First-principles data

* ordered Mg0.5Cd0.5Se (Pmc21): PBEsol volume 27.2 Å³/atom
* cubic Au(111)/cubic Rb3AuO(110) stack: r²SCAN+rVV10 (remark: this method failed a lab check: work of separation) work of separation 0.646 J/m²
* Ga2Ag4Mg3 (C2/m): r2SCAN mean Bader charge (Mg) 1.57 e, mean Bader charge (Ag) -1.07 e, mean Bader charge (Ga) -0.21 e
* InBi2AgS5 (Cmc21): HSE06 + spin-orbit coupling undoped conductivity over relaxation time (900 K) 0.00057 ×10¹⁸ per Ω m s
* HfZrSi2 (P4/mmm): PBEsol (remark: without LO-TO splitting) top optical phonon 364 cm-1
* GeI2 on HfSe3: r²SCAN+rVV10 binding energy 12.86 meV/Å², spacing 3.696 Å, interface dipole -0.01 eV
* Ga12PtY4 (Im-3m): r2SCAN shear modulus 61.7 GPa, Young's modulus 150 GPa, Poisson ratio 0.22, density 7.31 g/cm³, hydrostatic bulk modulus 88.4 GPa, universal anisotropy index 0.00
* C14H12N4PbS2 (Pc): r²SCAN+rVV10 volume 11.8 Å³/atom
* CrSrO2 (P4/mmm): PET-OMat-S (machine-learned potential) (remark: not the ground state) elastic constant C44 49.46 GPa, Poisson's ratio (Hill average) 0.213, longitudinal speed of sound in a polycrystal 6.407 km/s, transverse speed of sound in a polycrystal 3.867 km/s, elastic Debye temperature 523.5 K
* Ga3Sr3N5 (P-1), neutral nitrogen vacancy (VN): r2SCAN change of the net moment by a vacancy 1 μB
* CaLaPdSi3 (Fmmm): r2SCAN elastic constant (C11) 206 GPa, elastic constant (C12) 38.9 GPa, elastic constant (C13) 65.1 GPa, elastic constant (C22) 126 GPa, elastic constant (C23) 40.4 GPa, elastic constant (C33) 191 GPa
* Ca2SCl2 (R-3m): r²SCAN+rVV10 energy above hull 21 meV/atom, cohesive energy 4.68 eV/atom, density 2.38 g/cm³
* CrInMnS4 (Imma), calculated at 300 K: r2SCAN lattice thermal conductivity (a) 9.8 W/(m K), lattice thermal conductivity (b) 8.2 W/(m K), lattice thermal conductivity (c) 8.3 W/(m K)
* Mg2Ba5(021) surface (Ibam), Ba termination above Ba and BaMg2: r2SCAN tensile surface stress averaged over directions 0.3 N/m
* SrSc2Se4 (P2/m): r²SCAN+rVV10 energy above hull 44 meV/atom, cohesive energy 5.10 eV/atom, density 4.37 g/cm³
* GaBPAs (R3m), biaxially strained by +2.4% in the (0001) plane: GW (G0W0@r²SCAN) calculated smallest direct gap 1.753 eV
* GaAlIn2P3As (Cm): HSE06 calculated smallest direct gap 1.767 eV
* Rh3ScZr2 (Immm): r2SCAN lattice constant a 3.250 Å, lattice constant b 4.388 Å, lattice constant c 14.82 Å, density 8.427 g/cm³, mean distance to the nearest neighbour 2.703 Å
* Ba7NbB6O18 (R-3): HSE06 calculated band gap 2.19 eV
* Pt8NiCo2 (C2/m): r2SCAN magnetisation 0.55 T, spin polarisation at Fermi level -31 %
* NiY6Ge2 (P-62m): r2SCAN energy of formation -0.57 eV/atom
* CuCa3O4 (Pmmm): r2SCAN density 4.01 g/cm³, energy above competing phases 20 meV/atom, cohesive energy 5.29 eV/atom
* C6H3B3F9K3 (P-1): r²SCAN+rVV10 bulk over shear modulus 2.65, longitudinal sound speed 3.86 km/s, transverse sound speed 1.93 km/s, mean sound speed 2.17 km/s, Debye temperature 277 K, minimum lattice thermal conductivity 0.79 W/(m K)
* orthorhombic SrHfO3(001)/orthorhombic Na2S5(110): r²SCAN+rVV10 with HSE06 band edges valence offset (film less substrate) -1.47 eV, conduction offset (film less substrate) 1.49 eV